Simulation summary

Tl2LaYS4 (P2/m, #10); r2SCAN+rVV10; VB1–VB2 splitting: 0.60 eV
InSbO3 (R3m, #160), at 3 GPa; HSE06+BSE; Eb (lowest direct exciton): 0.481 eV; photon energy of the first optically allowed exciton resonance: 4.788 eV; n at 589 nm including e–h interaction: 2.204
Cu2ZnSiSe2S2(1 1 0) slab (C2, #5), top layer a half layer of Se, then Zn, from the bulk band edges; HSE06; CBM depth below vacuum: 3.74 eV
amorphous Cu–Ni–P (66 at.% Cu, 19 at.% Ni and 15 at.% P); r²SCAN (remark: a learned potential made the glass); 300 K resistivity by the Kubo-Greenwood (KG) method: 125 micro-ohm cm
Hf4RhCd (P4/mmm, #123); PET-MAD-S 1.6 (machine-learned potential); minimum optical phonon frequency ω_min at the Γ point (imaginary modes negative): 59.78 cm⁻¹
Sc6CN2(1 0 0) slab (C2/m, #12), 13.7 Å thick layer; r²SCAN; average nearest-neighbor distance ⟨dNN⟩: 2.209 Å; slab thickness d between the centres of the outermost atoms: 11.54 Å; shortest interatomic distance d_min: 2.163 Å
Ba2Yb(BO3)2Cl (P2_1/m, #11), calculated at 600 K; r²SCAN; third-order force as a percentage of the second-order force for classical thermal displacements: 20; percent 4-phonon contribution to τ⁻¹ of heat-carrying phonons: 20; coherence contribution to lattice thermal conductivity in percent: 39
CaAl2 (R-3m, #166); RPA@r2SCAN; heat of formation: 0.04 eV atom⁻¹; vs experiment: CaAl2 (Fd-3m): formation enthalpy = -100 kJ/mol
CaSiN2 (Pbca), (001) surface, ending in N over CaSi, N, N, CaSi, N, N and CaSi; r²SCAN; surface energy γ: 1.54 J/m²
rutile MgF2 (P42/mnm); r²SCAN; a-axis thermal pressure coefficient at 300 K: 2.7 MPa/K; compressive thermal stress along b per unit temperature rise in a fixed cell at 300 K: 2.7 MPa/K; c-axis thermal pressure coefficient at 300 K: 3.7 MPa/K
cryolite-type Na3CrF6; r2SCAN+U (remark: the magnetic order is undecided); net magnetic moment μ: 0.30 μ_B/atom
hexagonal Mn3Sn (P6_3/mmc, #194), Mn vacancy (v_Mn) diffusion, path: the easiest that leads in all three directions; r2SCAN on a learned potential's paths; migration energy for three-dimensional diffusion: 1.05 eV
Y2MnNi2 (Immm); r²SCAN; average QTAIM charge of Y: 1.49 e; average QTAIM charge of Mn: -0.22 e; average QTAIM charge of Ni: -1.38 e
SrCaMn2O6(1 1 0) slab (Pmc2_1, #26), top layer O, then a half layer of Mn and O, from the bulk band edges; r2SCAN+U; CBM depth below vacuum: 4.83 eV
SrRhPb(1 0 1) slab (Pnma, #62); r²SCAN; workfunction: 2.70 eV
InCu2Sn4 (R-3m, #166); PBEsol; DOS within ~0.2 eV of EF: 0.383 states/eV per atom
FeRh6Al (C2/m); r²SCAN; C46: 4.1 GPa
NaLiUI6 (P-31c); r2SCAN+U; average Bader volume of Na: 10.8 Å3; average Bader volume of Li: 4.3 Å3; average Bader volume of U: 22.0 Å3; average Bader volume of I: 53.2 Å3
TiCu2P2 (P-3m1); r²SCAN; Fermi-level DOS projected onto Ti 3d orbitals (per eV per Ti atom): 0.59; Fermi-level DOS projected onto Cu 3d orbitals (per eV per Cu atom): 0.045; Fermi-level DOS projected onto P 3p orbitals (per eV per P atom): 0.068
GaAl5P5As (Cm, #8); GFN1-xTB (tight binding); minimum optical phonon frequency ω_min at the Γ point (imaginary modes negative): 69.34 cm⁻¹
Na2SiSeO6 (R3, #146); SevenNet-0 (machine-learned potential) (remark: without LO-TO splitting); highest Γ-point phonon frequency: 750 cm⁻¹
Pb2SeTe (Fd-3m, #227); r²SCAN; configurational energy (P4/mmm ordering taken as zero): -27.46 meV/atom
SrSn(PO4)2 (C2/c, #15); r²SCAN; pressure dependence ∂νi/∂P of the highest-frequency vibration: 4.6 cm-1/GPa; −d ln ω_max/d ln V: 0.26; minimum Grüneisen coefficient of vibrational modes with wavenumbers of at least 50 cm-1: -0.2; elastic bulk modulus: 67 GPa
Mo(SO4)2 (P-1, #2); r2SCAN+U+rVV10; C24: -0.6 GPa; C25: 0.1 GPa; C26: 3.4 GPa; C34: 1.9 GPa; C35: 2.3 GPa; C36: 0.2 GPa